Fr2AgScBr2Cl4 (I4/mmm)
functional: TM
conventional cell volume: 598.8 Å³
number of atoms in the cell: 20
volume per atom: 29.94 Å³

O5V2 (Pnma)
functional: r2SCAN+U+rVV10
conventional cell volume: 340.2 Å³
number of formula units Z: 4

GaN2Y (P-3m1)
functional: MACE-MPA-0 (machine-learned potential)
conventional cell volume (Z = 3): 147.9 Å³

sulfohalite (ClFNa6O8S2)
functional: SevenNet-l3i5 (machine-learned potential)
conventional cell volume: 1062 Å³
number of formula units Z: 4
volume per atom: 14.75 Å³

C2PZr3 (P63/mmc)
functional: r2SCAN
conventional cell volume (12 atoms): 178.6 Å³

Ag3Co3CuRh (P-4m2)
functional: MACE-MPA-0 (machine-learned potential)
conventional cell volume (Z = 1): 113.3 Å³

CuPt3Sb4Sr2 (P-4m2)
functional: r2SCAN
conventional cell volume (10 atoms): 232.2 Å³
volume per atom: 23.22 Å³

O4PSc (Cmcm)
functional: r2SCAN+D4
conventional cell volume: 279.4 Å³
number of formula units Z: 4
volume per atom: 11.64 Å³